{"compound": "ordered Sr0.5Ca0.5Cd2Al2N4", "space_group": "P1", "method": "SevenNet-0 (machine-learned potential)", "cell volume V (18 atoms) [Å³]": 251.4}
{"compound": "CaTh2I6", "space_group": "C2/m", "method": "r2SCAN+rVV10", "unit cell volume (18 atoms) [Å³]": 692.5}
{"compound": "InGa4N5", "space_group": "Imm2", "method": "PBEsol", "unit cell volume (20 atoms) [Å³]": 242.1}
{"compound": "AlCoNi2C", "space_group": "P4/mmm", "method": "HSE06", "cell volume V (5 atoms) [Å³]": 52.20}
{"compound": "InAlO3", "space_group": "R-3c", "method": "SevenNet-l3i5 (machine-learned potential)", "cell volume V (hexagonal axes) [Å³]": 307.8, "number of formula units Z": 6}
{"compound": "InGa2BAs4", "space_group": "P3m1", "method": "PBE", "volume of the conventional unit cell (8 atoms) [Å³]": 181.0}
{"compound": "Ga2NP", "space_group": "P3m1", "method": "PET-OMat-S (machine-learned potential)", "unit cell volume [Å³]": 64.47, "number of formula units Z": 1}
{"compound": "CuAu-ordered GaAlAs2", "method": "HSE06", "volume of the unit cell [Å³]": 91.72, "number of formula units Z": 1, "volume per atom [Å³]": 22.93}
{"compound": "GeSiO4", "space_group": "P2_1", "method": "PBE", "volume of the unit cell [Å³]": 184.4, "number of formula units Z": 2}
{"compound": "Ni2BeSi", "space_group": "Pmn2_1", "method": "r²SCAN", "conventional cell volume [Å³]": 79.20, "number of formula units Z": 2}
{"compound": "boron antimonide", "space_group": "P6_3/mmc", "method": "r2SCAN+rVV10", "volume of the conventional unit cell [Å³]": 93.65, "number of formula units Z": 2}
{"compound": "MnMoSeO6", "space_group": "P2_12_12", "method": "r2SCAN+U+rVV10", "volume of the conventional unit cell (Z = 2) [Å³]": 228.2, "volume per atom [Å³]": 12.68}
{"compound": "V3P", "space_group": "Pm-3n", "method": "r²SCAN", "cell volume (Z = 2) [Å³]": 97.31}
{"compound": "Rh2Sn3", "space_group": "P6_3/mmc", "method": "r²SCAN", "cell volume [Å³]": 204.6, "number of formula units Z": 2}
{"compound": "Zr3TiO", "space_group": "Pm-3m", "method": "r²SCAN", "unit cell volume (Z = 1) [Å³]": 89.80, "volume per atom [Å³]": 17.96}
{"compound": "CuSb2Au", "space_group": "Cmmm", "method": "LDA", "volume of the unit cell (8 atoms) [Å³]": 162.7, "volume per atom [Å³]": 20.34}
{"compound": "La4Rh3Au", "space_group": "Pmm2", "method": "r²SCAN", "cell volume V [Å³]": 196.6, "number of atoms in the cell": 8}
{"compound": "Mo3MnAl2C2", "space_group": "Cm", "method": "r²SCAN", "cell volume [Å³]": 204.3, "number of formula units Z": 2, "volume per atom [Å³]": 12.77}
{"compound": "Ti2AgCu", "space_group": "P4mm", "method": "LDA", "volume of the unit cell [Å³]": 58.82, "number of atoms in the cell": 4}
{"compound": "GaSiSb", "space_group": "I4_1md", "method": "r2SCAN+rVV10", "unit-cell volume (12 atoms) [Å³]": 305.8}
{"compound": "PbHgF6", "space_group": "R-3", "method": "r2SCAN+rVV10", "unit cell volume (hexagonal axes) [Å³]": 366.5, "number of atoms in the cell": 24, "volume per atom [Å³]": 15.27}
{"compound": "AuPbBi", "space_group": "F-43m", "method": "PET-OMAD-S (machine-learned potential)", "conventional cell volume (12 atoms) [Å³]": 334.6}
{"compound": "D019 MoRh3", "space_group": "P6_3/mmc", "method": "PBEsol", "volume of the unit cell (Z = 2) [Å³]": 110.3, "volume per atom [Å³]": 13.79}
{"compound": "Sc6TeS4", "space_group": "C2/m", "method": "PBEsol", "unit cell volume (22 atoms) [Å³]": 423.8}
{"compound": "Nb3Sn", "space_group": "Pm-3m", "method": "PBE", "unit-cell volume [Å³]": 75.21, "number of atoms in the cell": 4, "volume per atom [Å³]": 18.80}
{"compound": "cesium trichlorochromate(II)", "space_group": "Pm-3m", "method": "r2SCAN+U+rVV10", "unit cell volume [Å³]": 126.1, "number of atoms in the cell": 5, "volume per atom [Å³]": 25.21}
{"compound": "TiV4W", "space_group": "F-43m", "method": "MACE-MPA-0 (machine-learned potential)", "unit cell volume [Å³]": 349.8, "number of formula units Z": 4, "volume per atom [Å³]": 14.57}
{"compound": "BaEu2ZnO5", "space_group": "Pnma", "method": "r2SCAN+rVV10", "cell volume V (Z = 4) [Å³]": 514.4}
{"compound": "La2Ge2Se", "space_group": "R-3m", "method": "PBEsol", "cell volume (hexagonal axes, Z = 3) [Å³]": 374.7}
{"compound": "Na2SnS3", "space_group": "C2/m", "method": "r²SCAN", "unit cell volume [Å³]": 509.3, "number of atoms in the cell": 24}
{"compound": "cotunnite-type calcium difluoride", "method": "HSE06", "unit-cell volume (12 atoms) [Å³]": 151.4, "volume per atom [Å³]": 12.62}
{"compound": "BaPd2Sn", "space_group": "Pmmn", "method": "r²SCAN", "cell volume V (Z = 2) [Å³]": 209.0, "volume per atom [Å³]": 26.13}